compound  symmetry  method  remark  result
orthorhombic ZrPdGe  Pnma  r²SCAN  -  Zr 4d contribution to N(E_F) in states per eV per Zr atom 0.12; Pd 4d contribution to N(E_F) in states per eV per Pd atom 0.031; Ge 4s contribution to N(E_F) in states per eV per Ge atom 0.001; Ge 4p contribution to N(E_F) in states per eV per Ge atom 0.022
Sr2Cu(SeO3)3  P-1  r²SCAN  -  magnetization M 0.00 Bohr magnetons per atom
orthorhombic V3MoCr4  Pmmm  r²SCAN  -  magnetization M 0.25 Bohr magnetons per atom
hexagonal La2Pd2SbP  P-6m2  r²SCAN  -  nearest-neighbour bond length d(Pd–P) 2.58 Å; nearest-neighbour bond length d(Pd–Sb) 2.58 Å; nearest-neighbour bond length d(La–P) 3.22 Å
β-BaO2H2(001) with an orthorhombic dinickel silicide (100) overlayer  -  r2SCAN+rVV10  this method failed a lab check: work of separation  W_sep 1.38 J m-2
orthorhombic Ba2TeSe3  Immm  r2SCAN+rVV10  has imaginary modes; without LO-TO splitting  maximum zone-center phonon frequency (no LO-TO splitting) 174 cm^-1
TaW2S2Se4  P3m1  rev-vdW-DF2  -  enthalpy of formation -0.76 eV atom⁻¹
trigonal Zr2TaFe6  P-3m1  r²SCAN  -  compression modulus 153 GPa